First-principles data

SrMnGe₂S₆ (C2/c) was studied in r2SCAN+rVV10, where its unit cell volume (Z = 4) equals 988.4 Å³ and its volume per atom equals 24.71 Å³.

Sc₃InN₄ (scandium indium nitride) (Cmmm) was studied in PBE, where its unit cell volume equals 189.8 Å³ and its number of formula units Z equals 2.

PbGe₈Si₃ (P3m1) was studied in BEEF-vdW, where its unit-cell volume (Z = 1) equals 295.5 Å³.

Ca3ZrSi2O9 (P21/c) was studied in revPBE+D3, where its unit cell volume equals 785.4 Å³ and its number of formula units Z equals 4.

Na₃Fe₆O₁₀ (sodium iron oxide) (C2/c) was studied in r2SCAN+U, where its cell volume (76 atoms) equals 819.3 Å³.

Mg₂ZnSSe₂ (Cmc2₁) was studied in PET-OMat-S (machine-learned potential), where its volume of the conventional unit cell equals 588.1 Å³ and its number of formula units Z equals 4.

CsTcO₄ (cesium technetium oxide) (Pnma) was studied in r2SCAN, where its unit-cell volume (24 atoms) equals 487.0 Å³.

Within r2SCAN, Au5NiAs (P4/mmm) is found to have a cell volume V of 124.1 Å³ and a number of atoms in the cell of 7.

Within PBE+D3, ZnSn3 (P63/mmc) is found to have a unit cell volume of 201.8 Å³ and a number of formula units Z of 2.

Y₂ZnFe₃ intermetallic (R3̄m) was studied in MS1 (remark: doubtful), where its unit cell volume (hexagonal axes) equals 301.5 Å³ and its number of formula units Z equals 3.

Within r2SCAN+rVV10, hexagonal Ni₃In is found to have a unit cell volume (8 atoms) of 100.1 Å³ and a volume per atom of 12.51 Å³.

CuPd₂In₂ intermetallic (P3̄m1) was studied in PBEsol, where its unit cell volume (Z = 1) equals 88.92 Å³ and its volume per atom equals 17.78 Å³.

BaCo2MnO6 (R-3) was studied in r2SCAN+U, where its volume of the conventional unit cell (hexagonal axes, 30 atoms) equals 389.4 Å³ and its volume per atom equals 12.98 Å³.

Within r2SCAN, Ti₃Ta₃N₅ (titanium tantalum nitride) (C2/m) is found to have a unit cell volume of 474.3 Å³ and a number of formula units Z of 4.

AgCuSb (P4/nmm) was studied in vdW-DF2, where its cell volume V equals 130.9 Å³, its number of atoms in the cell equals 6 and its volume per atom equals 21.81 Å³.

Sb₄AsPS₄ (Cm) was studied in r2SCAN+D3(BJ), where its unit cell volume (Z = 2) equals 479.3 Å³.

Within r2SCAN, ScFe₄P₂ (scandium iron phosphide) (P4₂/mnm) is found to have a unit cell volume of 182.8 Å³ and a number of formula units Z of 2.

Within r2SCAN, Cu₃Mn₃O₈ (copper manganese oxide) (P4₃2₁2) is found to have a conventional cell volume of 561.1 Å³ and a number of atoms in the cell of 56.

Al2InGaS6 (P-6m2) was studied in PBEsol, where its cell volume (10 atoms) equals 204.4 Å³.

Within PBEsol, ScInS₃ (scandium indium sulfide) (P2₁/m) (remark: doubtful: it relaxed to a cell whose proportions differ from the given one's by over 8%) is found to have a conventional cell volume of 221.9 Å³ and a number of formula units Z of 2.

SnGe (F-43m) was studied in PBE, where its volume of the unit cell equals 240.0 Å³, its number of formula units Z equals 4 and its volume per atom equals 30.00 Å³.

Within r2SCAN, La₄ZrN₅ (lanthanum zirconium nitride) (I4) is found to have a cell volume (Z = 2) of 344.8 Å³.

Rb₃SbTe₃Se (R3m) was studied in r2SCAN+rVV10, where its cell volume V (hexagonal axes, 24 atoms) equals 960.2 Å³.

Within PBEsol, ordered In₀.₅Ga₀.₂₅Al₀.₂₅O (P3̄m1) is found to have a volume of the conventional unit cell of 97.82 Å³ and a number of atoms in the cell of 8.

Within BEEF-vdW, MgPtAl intermetallic (P6₃/mmc) is found to have a cell volume V (Z = 2) of 98.83 Å³.

ordered SmAgZn₀.₅Hg₀.₅Ga₂ (C222) was studied in rVV10+U, where its unit cell volume (20 atoms) equals 449.9 Å³ and its volume per atom equals 22.50 Å³.

Within WC, Hf₂Ge (hafnium germanide) (I4/mcm) is found to have a unit cell volume of 226.3 Å³ and a number of atoms in the cell of 12.

Within PET-OMat-S+D3(BJ) (machine-learned potential), Ti₃GeO₈ (Cm) is found to have a volume of the conventional unit cell of 273.0 Å³ and a number of atoms in the cell of 24.

Within PBEsol, CsKNa₂S₂ (cesium potassium sodium sulfide) (P4mm) is found to have a volume of the unit cell of 165.4 Å³ and a number of formula units Z of 1.

Within PBEsol, Mn₂S₃ (manganese sulfide) (R3̄c) is found to have a unit-cell volume (hexagonal axes) of 434.5 Å³ and a number of formula units Z of 6.

Within MACE-MPA-0 (machine-learned potential), rhombohedral Ni₃S₂ is found to have a volume of the conventional unit cell (hexagonal axes) of 201.3 Å³ and a number of formula units Z of 3.

Within rev-vdW-DF2, Cs₃RbSr₂Ca₂As₄ (Fmm2) is found to have a unit cell volume of 1881 Å³ and a number of formula units Z of 4.